## NaScVF6 [P4_2nm]
r2SCAN+U results
magnetic moment per atom: 0.33 μB per atom

## MnAl2WO8 [Cmmm]
r2SCAN+U results
magnetic moment per atom: 0.00 μB per atom